Computed values

Within PBE, V$_2$CoNi$_3$Sn$_2$ (space group #224) is found to have a unit cell volume of 220.2 Å³ and a number of atoms in the cell of 16.

Within PBE, Ti$_2$C (space group #166) is found to have a volume of the unit cell (hexagonal axes) of 119.1 Å³ and a number of formula units Z of 3.

CsKSc$_8$Ti$_2$B$_{16}$O$_4$ (space group #10) was studied in r2SCAN+rVV10, where its conventional cell volume equals 346.2 Å³ and its number of formula units Z equals 1.

Sn$_3$PbSe$_3$S (space group #123) was studied in vdW-DF2, where its unit-cell volume (Z = 1) equals 253.6 Å³.

Cr$_2$Rh$_3$ (space group #139) was studied in PET-OMat-S (machine-learned potential), where its cell volume equals 137.8 Å³ and its number of formula units Z equals 2.

Within r2SCAN, Ge$_2$BiInTe$_5$ (space group #8) is found to have a conventional cell volume of 595.4 Å³, a number of formula units Z of 2 and a volume per atom of 33.08 Å³.

AuBrF$_6$ (space group #4) was studied in r2SCAN+rVV10, where its unit cell volume equals 242.7 Å³, its number of atoms in the cell equals 16 and its volume per atom equals 15.17 Å³.

Within PBEsol, Cd$_2$InAl$_3$O$_8$ (space group #8) is found to have a volume of the conventional unit cell of 319.9 Å³, a number of formula units Z of 2 and a volume per atom of 11.42 Å³.